DFT results

When PtP$_{2}$O$_{6}$F$_{2}$ [P$\bar{3}$, no. 147] is calculated with r2SCAN and r2SCAN+rVV10, the low-frequency dielectric constant is 4.9.
When Be$_{2}$SbN$_{3}$ [Cmc2$_{1}$, no. 36] (P = 10 GPa) is calculated with r2SCAN, the low-frequency dielectric constant is 10.8.
We ran PBEsol on LiCdSeCl [R3m, no. 160] and found that its low-frequency dielectric constant is 7.8.
We ran r2SCAN on SrZnAsF [P4/nmm, no. 129] and found that its low-frequency dielectric constant is 15.7.
We ran r2SCAN on LaGeS$_{3}$ [P2$_{1}$/c, no. 14] and found that its low-frequency dielectric constant is 15.4.
When potassium μ-oxo-bis(pentachlororuthenate(IV)) (K$_{4}$Ru$_{2}$OCl$_{10}$) [I4/mmm, no. 139] is calculated with r2SCAN and r2SCAN+rVV10, the low-frequency dielectric constant is 7.0.
We ran r2SCAN and HSE06 on GdCuO$_{3}$ [R$\bar{3}$c, no. 167] and found that its low-frequency dielectric constant is 35.7.
When GaGeAsS [P3m1, no. 156] is calculated with r2SCAN and r2SCAN+rVV10, the low-frequency dielectric constant is 10.0.
When Na$_{2}$Pb$_{2}$Se$_{3}$ [C2/m, no. 12] is calculated with PBEsol, the low-frequency dielectric constant is 32.3.
We ran r2SCAN on CaLaAsSe [R3m, no. 160] and found that its low-frequency dielectric constant is 18.8.
When rhombohedral perovskite lanthanum aluminate (under biaxial strain of -4.5% in the (0001) plane, other dimensions fixed) is calculated with r2SCAN+D3(BJ)-ATM, the low-frequency dielectric constant is 20.0. In the lab, unstrained LaAlO3 (perovskite, R-3c) shows a static permittivity of 23 (ceramic, at microwave frequency).
We ran r2SCAN on RbYO$_{2}$ [R$\bar{3}$m, no. 166] and found that its low-frequency dielectric constant is 14.1.
We ran HSE06 on ZnAlSbTe [Pmn2$_{1}$, no. 31] and found that its low-frequency dielectric constant is 10.9.
When Be$_{2}$CdZnSe$_{4}$ [R3m, no. 160] is calculated with PBEsol, the low-frequency dielectric constant is 9.6.
When sodium thioarsenite (Na$_{3}$AsS$_{3}$) [P2$_{1}$3, no. 198] is calculated with r2SCAN, the low-frequency dielectric constant is 9.9.
When TeS [P1] is calculated with PBEsol (remark: doubtful), the low-frequency dielectric constant is 33.0.
We ran r2SCAN and HSE06 on BaCu$_{2}$Si$_{2}$O$_{7}$ [Pnma, no. 62] and found that its low-frequency dielectric constant is 8.6.
When BaAg2TiF8 [P2/m] is calculated with r2SCAN, the low-frequency dielectric constant is 10.2.
When Zn(OH)$_{2}$·H$_{2}$O [R3, no. 146] is calculated with r2SCAN, the low-frequency dielectric constant is 5.2.
When Ba$_{2}$Cu$_{2}$O$_{3}$ [C2/m, no. 12] is calculated with r2SCANh, the low-frequency dielectric constant is 9.5.
When LiNbO2 [P63/mmc] is calculated with r2SCAN, the low-frequency dielectric constant is 14.8.
We ran PBEsol on Ca$_{2}$MgAsSb [Cmc2$_{1}$, no. 36] (remark: doubtful) and found that its low-frequency dielectric constant is 16.9.
We ran r2SCAN on Ba$_{2}$SrCaTe$_{4}$ [I4/mmm, no. 139] and found that its low-frequency dielectric constant is 15.0.
When RbNaCdTe2 [I-4m2] is calculated with r2SCAN, the low-frequency dielectric constant is 12.4.